L10 NbIr
functional: optB86b-vdW
formation energy from the elements: -0.5 eV per atom